Compound  Symmetry  Theory  Cell volume [Å³]  Number of formula units Z
Pt3Zn3Ga2  Pmm2  DFT-PBE  121.3  1